Simulation summary

Task: estimate the r2SCAN + SOC result for free holes in BaGaSbO₅ (No. 15).
Answer: thermopower at 300 K for a doping level of 1e+18 cm⁻³ 712 uV/K, thermopower at 300 K for a doping level of 1e+19 cm⁻³ 514 uV/K, thermopower at 300 K for a doping level of 1e+20 cm⁻³ 316 uV/K and thermopower at 300 K for a doping level of 1e+21 cm⁻³ 127 uV/K

Q: What does r2SCAN + SOC give for free holes in DyCuSn (No. 186) (remark: The undoped crystal's own electrons and holes change the coefficient by 10 μV/K or more up to 10²⁰ per cm³ at 300 K, up to 10²⁰ at 600 K and up to 10²¹ at 900 K, and the second set's often at heavier doping and lower temperature too. Those values, of which some even have their sign reversed, hang on the overlap, and on giving electrons and holes the same relaxation time. r2SCAN can close a real gap. In the DFT code and without spin-orbit coupling, HSE06 gives these bands no gap)?
A: The thermopower at 300 K for a doping level of 1e+18 cm⁻³ is -13 uV/K, the thermopower at 300 K for a doping level of 1e+19 cm⁻³ is -13 uV/K, the thermopower at 300 K for a doping level of 1e+20 cm⁻³ is -13 uV/K and the thermopower at 300 K for a doping level of 1e+21 cm⁻³ is 2 uV/K.